First-principles data

Mg2GeSiAs4 [I-4] by CAM-B3LYP → cell volume 383.5 Å³, number of atoms in the cell 16, volume per atom 23.97 Å³
InGaNAs [No. 156] by PBEsol → cell volume 75.22 Å³, number of atoms in the cell 4, volume per atom 18.80 Å³
Mn2NbGa [No. 225] by r2SCAN → volume of the conventional unit cell 239.7 Å³, number of formula units Z 4
SrPdMnGe2 [No. 22] by HISS (remark: doubtful) → cell volume V 406.2 Å³, number of formula units Z 4
C14 SrMg2 by r2SCAN → unit cell volume 375.4 Å³, number of formula units Z 4
K3LiF4 [No. 221] by PBEsol → unit-cell volume 134.8 Å³, number of formula units Z 1
Sr2Ni4Mg3Zn3 [No. 10] by r2SCAN → unit-cell volume 219.4 Å³, number of formula units Z 1
LiNbPt6 [No. 123] by r2SCAN → volume of the conventional unit cell (8 atoms) 119.5 Å³